Calculated properties

1. HfGaGe(151) surface (Cmcm, orthorhombic): r²SCAN vacuum work function 3.97 eV
2. Th(HSO₄)₂(SO₄) (P-1, triclinic): r²SCAN average atomic basin volume of thorium from Bader analysis 16.5 Å^3, average atomic basin volume of hydrogen from Bader analysis 1.6 Å^3, average atomic basin volume of sulfur from Bader analysis 3.4 Å^3, average atomic basin volume of oxygen from Bader analysis 15.4 Å^3